Computed values

ordered K2.5Na0.5P [Pmmn, #59]
functional: r²SCAN+rVV10
unit cell volume: 511.7 Å³
number of atoms in the cell: 16
volume per atom: 31.98 Å³

Co-Pt-Ni compound Co2PtNi9 [P4/mmm, #123]
functional: PBEsol
unit cell volume: 129.9 Å³
number of formula units Z: 1

CsK3Sc4Te8 [Imm2]
functional: r²SCAN
unit cell volume: 1079 Å³
number of atoms in the cell: 32

L-LiTa3O8
functional: r²SCAN
unit cell volume: 549.0 Å³
number of formula units Z: 4

AlCl3 (aluminum chloride) [C2/m, #12]
functional: r²SCAN
unit cell volume (Z = 4): 373.9 Å³

ZrTiAl2 [P4/mmm]
functional: rMS-RPBEl
unit cell volume: 71.64 Å³
number of formula units Z: 1

Mo4SSe7 [P3m1]
functional: GFN1-xTB (tight binding)
remark: doubtful: it relaxed to a cell whose proportions differ from the given one's by over 8%
unit cell volume: 239.5 Å³
number of formula units Z: 1
volume per atom: 19.96 Å³

L12 Cu3Al [Pm-3m, #221]
functional: LDA
unit cell volume (Z = 1): 46.16 Å³
volume per atom: 11.54 Å³

YScInGaN4 [P2/m, #10]
functional: LDA
unit cell volume: 93.65 Å³
number of formula units Z: 1

Ba2Sc2O5 [Ima2]
functional: r²SCAN+rVV10
unit cell volume: 581.0 Å³
number of atoms in the cell: 36

Co3Ga2 [P4/mmm]
functional: PET-OMat-S (machine-learned potential)
unit cell volume: 118.1 Å³
number of formula units Z: 2

Au-Ag compound Au3Ag7 [C2/m, #12]
functional: r²SCAN
unit cell volume: 347.5 Å³
number of formula units Z: 2